DFT results

We ran r²SCAN on CoNi₂PdAl₄ (R3̄m, No. 166) and found that its hull distance is 45 meV per atom, its energy of cohesion is 4.72 eV atom⁻¹, its electronic DOS g(E_F) is 0.40 per eV per atom, its bare electronic specific heat coefficient γ is 7.52 mJ/(mol K²) and its ρ is 6.54 g/cm^3.
When Ni₅Cu (P4/mmm, No. 123) is calculated with PBEsol+DMFT, the electronic specific heat coefficient is 109.86 mJ/(mol K²).
We ran r2SCAN+U on Ba₂YMnO₆ (Fm3̄m, No. 225) and found that its hull distance is 53 meV per atom, its electronic DOS g(E_F) is 0.40 per eV per atom, its bare electronic specific heat coefficient γ is 9.3 mJ/(mol K²) and its ρ is 6.05 g/cm^3.
We ran r2SCAN+rVV10 on melt-quenched amorphous S₀.₄Ge₀.₃₅Sb₀.₂₅ (remark: a learned potential made the glass) and found that its vibrational contribution to the entropy at 300 K is 4.34 k_B per atom and its E_ZPE is 32.7 meV per atom.